r2SCAN run on CuCd₂InS₄ [I4̄2m] finished: highest mode slope = 5.7 cm-1/GPa, highest mode Gruneisen parameter = 1.24, least Gruneisen parameter of modes from 50 cm-1 = -1.5, bulk modulus = 66 GPa